{"compound": "In2Ga2AsSb3", "space_group": "Pmm2", "system": "-1% (100) biaxial strain", "method": "DFT-r2SCAN", "longest Ga–neighbour distance in the first coordination sphere [Å]": 2.662, "strain perpendicular to the (100) plane [%]": 0.697}
{"compound": "InAlF4", "space_group": "C2/c", "system": "n-type conduction", "method": "r²SCAN + spin-orbit coupling", "Seebeck coefficient at 900 K and a carrier concentration of 1e+18 cm⁻³ [uV/K]": -721, "Seebeck coefficient at 900 K and a carrier concentration of 1e+19 cm⁻³ [uV/K]": -522, "Seebeck coefficient at 900 K and a carrier concentration of 1e+20 cm⁻³ [uV/K]": -324, "Seebeck coefficient at 900 K and a carrier concentration of 1e+21 cm⁻³ [uV/K]": -134}